First-principles data

formula, space group, method, remark, result
Ra₂UHfO₆, Fm3̄m, r²SCAN+U, -, unit cell volume (40 atoms) 660.8 Å³; volume per atom 16.52 Å³
Ir₂Ni₄In₂C, P4/mmm, MACE-MPA-0 (machine-learned potential), -, conventional cell volume 117.6 Å³; number of formula units Z 1
Ni₅PtAl₂, I4/mmm, DFT (r2SCAN), -, cell volume V (16 atoms) 187.4 Å³; volume per atom 11.71 Å³
Co₃CuTe₄, P2/m, MACE-MPA-0 (machine-learned potential), -, cell volume (8 atoms) 149.6 Å³
MoNi, P2₁/m, EAM (force field), -, conventional cell volume (Z = 2) 55.70 Å³
PdGa₂Se₄, C2/m, r²SCAN+rVV10, -, unit cell volume (Z = 2) 337.0 Å³
SnSbSe₃, R3̄, rev-vdW-DF2, -, "volume of the conventional unit cell (hexagonal axes, 30 atoms) 850.5 Å³"
CoCuTe4, P21/c, DFT (PBEsol), -, unit cell volume (12 atoms) 256.0 Å³; volume per atom 21.33 Å³
ZnSe, P6₃/mmc, MACE-MPA-0 (machine-learned potential), -, unit cell volume (Z = 2) 77.49 Å³; volume per atom 19.37 Å³
NbV₂Al, Fm3̄m, DFT (PBEsol), -, volume of the conventional unit cell (Z = 4) 236.8 Å³
Sr₃ZnCoO₆, R3̄c, DFT (r2SCAN), -, volume of the unit cell (hexagonal axes) 848.1 Å³; number of formula units Z 6; volume per atom 12.85 Å³
Rh₂Pt, Pnma, DFT (r2SCAN), -, volume of the conventional unit cell (12 atoms) 170.8 Å³
Y₄Zr₃O₁₂, P1̄, r²SCAN0, -, unit cell volume (Z = 1) 248.5 Å³
Ca₂Ir₄ZnPb₃, P4̄m2, PET-OMAD-S (machine-learned potential), -, unit cell volume (Z = 1) 209.5 Å³
PtFe₅, Cmmm, EAM (force field), -, unit cell volume (12 atoms) 138.9 Å³
Na2ZnGe2S6, Cc, r²SCAN-L, -, unit-cell volume 1018 Å³; number of atoms in the cell 44
Ti₄CN, I4̄m2, GFN1-xTB (tight binding), -, volume of the conventional unit cell 150.0 Å³; number of atoms in the cell 12; volume per atom 12.50 Å³
MgHf₄InN₂, P6̄m2, DFT (r2SCAN), -, unit cell volume (8 atoms) 135.9 Å³
KCuS, P4/nmm, r²SCAN+rVV10, -, unit cell volume (Z = 2) 118.9 Å³; volume per atom 19.82 Å³
LuPd₄P₂, P4₂/mnm, DFT (PBEsol), -, conventional cell volume (Z = 2) 215.5 Å³; volume per atom 15.39 Å³
Hf₂Ag, Cmmm, DFT (PBEsol), -, cell volume (12 atoms) 233.9 Å³
CaCuGe, P6₃/mmc, HISS, doubtful: it relaxed to a cell whose proportions differ from the given one's by over 8%, cell volume (6 atoms) 125.1 Å³
HoPaSi2O8, I-4m2, DFT (r2SCAN), -, unit-cell volume 292.8 Å³; number of atoms in the cell 24; volume per atom 12.20 Å³
BaNb₂O₄, Pbcm, DFT (r2SCAN), -, volume of the unit cell (Z = 4) 400.7 Å³; volume per atom 14.31 Å³